First-principles data

- Ag8Mg16Ga7SnPS31 (space group Cm): r2SCANh volume of the conventional unit cell (128 atoms) 2854 Å³
- NaMnNpBr6 (space group P-31c): r2SCAN+U+rVV10 unit-cell volume (18 atoms) 556.7 Å³, volume per atom 30.93 Å³
- Cu3Ga2Al9O18 (space group P-1, triclinic): r2SCAN unit cell volume 314.2 Å³, number of formula units Z 1
- Hg3GeS2Se2 (space group Cmmm, orthorhombic): PET-OMat-S (machine-learned potential) cell volume V 361.9 Å³, number of formula units Z 2
- Ca4RuIr2 (space group C2/m): r2SCAN unit cell volume 320.6 Å³, number of atoms in the cell 14, volume per atom 22.90 Å³
- Nb2PdAl3 (space group P63/mmc): r2SCAN+rVV10 volume of the unit cell (Z = 2) 186.0 Å³, volume per atom 15.50 Å³
- Rb2AgInF6 (space group Fm-3m, cubic): HSE06 volume of the conventional unit cell (40 atoms) 732.3 Å³
- Zr3Ga2 (space group P4/mbm, tetragonal): r2SCAN volume of the conventional unit cell (10 atoms) 199.2 Å³
- CrNi7 (space group P4/mmm, tetragonal): PBEsol conventional cell volume 83.11 Å³, number of atoms in the cell 8
- PbSiGe2 (space group P-4m2, tetragonal): PBEsol unit cell volume (4 atoms) 104.6 Å³
- Ba2CuO3 (space group Immm): r2SCAN+rVV10 volume of the unit cell 201.4 Å³, number of atoms in the cell 12, volume per atom 16.78 Å³
- FePd (space group R-3m): SevenNet-l3i5 (machine-learned potential) unit cell volume (hexagonal axes, Z = 3) 84.60 Å³, volume per atom 14.10 Å³
- Mg3SiGe2N6 (space group C2/m, monoclinic): LDA volume of the unit cell 214.3 Å³, number of formula units Z 2
- Nb2AsP (space group Cm, monoclinic): PBEsol unit-cell volume 261.1 Å³, number of formula units Z 4
- Ca7Cd25Al16As16S32 (space group R3m): r2SCAN+rVV10 conventional cell volume (hexagonal axes) 6644 Å³, number of atoms in the cell 288
- NaLiCa4Sb2O2 (space group P-4m2): r2SCAN+rVV10 unit cell volume 217.4 Å³, number of atoms in the cell 10